{"compound": "HfGe2N4", "space_group": "P2/m", "method": "r²SCAN", "conventional cell volume [Å³]": 255.2, "number of formula units Z": 3}
{"compound": "Ti6C5H", "space_group": "C2/m", "method": "r²SCAN", "conventional cell volume (Z = 2) [Å³]": 244.1}
{"compound": "WGe2 (tungsten germanide)", "space_group": "Pnma", "method": "r²SCAN", "conventional cell volume (Z = 4) [Å³]": 188.8, "volume per atom [Å³]": 15.73}
{"compound": "Bi3SbTe3", "space_group": "R3m", "method": "r²SCAN+D3", "conventional cell volume (hexagonal axes, 21 atoms) [Å³]": 713.8, "volume per atom [Å³]": 33.99}
{"compound": "intermetallic TaNbAl6", "space_group": "Cmmm", "method": "r²SCAN", "conventional cell volume [Å³]": 753.5, "number of atoms in the cell": 48}
{"compound": "NaHg2GaTe4", "space_group": "I-42m", "method": "r²SCAN+rVV10", "conventional cell volume (Z = 2) [Å³]": 546.7, "volume per atom [Å³]": 34.17}
{"compound": "CdZnSnGeO6", "space_group": "R3", "method": "SevenNet-l3i5 (machine-learned potential)", "conventional cell volume (hexagonal axes) [Å³]": 357.6, "number of atoms in the cell": 30}
{"compound": "TaCrMoC3 (tantalum chromium molybdenum carbide)", "space_group": "P3m1", "method": "MACE-MPA-0 (machine-learned potential)", "conventional cell volume (Z = 1) [Å³]": 60.17, "volume per atom [Å³]": 10.03}
{"compound": "tetradymite-type Hf2PTe2", "space_group": "R-3m", "method": "r²SCAN+D4", "conventional cell volume (hexagonal axes) [Å³]": 375.6, "number of formula units Z": 3}
{"compound": "KSrSb", "space_group": "P63/mmc", "method": "MACE-MPA-0 (machine-learned potential)", "conventional cell volume (Z = 2) [Å³]": 210.6, "volume per atom [Å³]": 35.09}
{"compound": "CaAgSCl", "space_group": "R-3m", "method": "rVV10", "conventional cell volume (hexagonal axes, Z = 6) [Å³]": 562.3, "volume per atom [Å³]": 23.43}
{"compound": "Rb2PtGe2", "space_group": "P-3m1", "method": "SevenNet-l3i5+D3(BJ) (machine-learned potential)", "conventional cell volume (Z = 1) [Å³]": 201.7}
{"compound": "AlB5N6", "space_group": "P-6m2", "method": "PBE+D3(BJ)", "conventional cell volume [Å³]": 119.1, "number of atoms in the cell": 12}
{"compound": "Ni7O8", "space_group": "Fm-3m", "method": "r²SCAN+U", "conventional cell volume (Z = 4) [Å³]": 571.2}
{"compound": "K2SrSnS4 (potassium strontium tin sulfide)", "space_group": "I-42m", "method": "r²SCAN+D3(BJ)", "conventional cell volume (Z = 2) [Å³]": 419.7}
{"compound": "intermetallic Ba2Ni2Pt", "space_group": "P-3m1", "method": "LDA", "conventional cell volume (Z = 1) [Å³]": 138.9, "volume per atom [Å³]": 27.77}
{"compound": "Ta2Se3S", "space_group": "P-1", "method": "r²SCAN+rVV10", "conventional cell volume [Å³]": 263.0, "number of atoms in the cell": 12}
{"compound": "MgAl2Te4 (magnesium aluminum telluride)", "space_group": "R3m", "method": "vdW-DF3-opt2", "conventional cell volume (hexagonal axes, Z = 3) [Å³]": 653.5}
{"compound": "GeSi5N8", "space_group": "Pm", "method": "PET-MAD-S 1.6 (machine-learned potential)", "conventional cell volume (14 atoms) [Å³]": 149.7, "volume per atom [Å³]": 10.69}
{"compound": "KLaO2 (potassium lanthanum oxide)", "space_group": "R-3m", "method": "r²SCAN", "conventional cell volume (hexagonal axes, Z = 3) [Å³]": 223.2}
{"compound": "AlRuN2 (aluminum ruthenium nitride)", "space_group": "R-3m", "method": "GGA-PBEsol", "conventional cell volume (hexagonal axes) [Å³]": 107.0, "number of atoms in the cell": 12}
{"compound": "NdBiTe (neodymium bismuth telluride)", "space_group": "P4/nmm", "method": "GGA-PBEsol", "remark": "doubtful: the run may have ended in a false, metastable or unconverged electronic or spin state", "conventional cell volume (6 atoms) [Å³]": 178.3, "volume per atom [Å³]": 29.72}
{"compound": "Zn7Se5Te2", "space_group": "R3m", "method": "r²SCAN", "conventional cell volume (hexagonal axes) [Å³]": 1023, "number of atoms in the cell": 42}
{"compound": "PbSi4C3Ge2", "space_group": "R3m", "method": "GFN1-xTB (tight binding)", "conventional cell volume (hexagonal axes, 30 atoms) [Å³]": 483.7, "volume per atom [Å³]": 16.12}